Calculated properties

formula	space group	system	functional	remark	result
Mg3Pt4In4	Immm	-	r2SCAN meta-GGA	-	DOS at the Fermi level (SOC included) 0.38 per eV per atom
CrFe₆Ge	#123	-	r2SCAN meta-GGA	-	total magnetic moment per atom 1.5 μB/atom
zinc-blende boron nitride	-	Vac_N–Hᵢ complex	PBE0	the atom fills the vacancy; v_N–H_i can rearrange into a lower defect	(2+/+) charge transition level above the VBM 3.52 eV
TaRh	Cmcm	-	DFT (PBEsol)	-	wavenumber of the lowest-lying optical phonon at the Brillouin zone centre (negative if imaginary) 89.00 cm⁻¹